Simulation summary

Calculations on MoB on Ga2AsP(001) with r2SCAN yield an interfacial energy γ of 1.86 J/m2.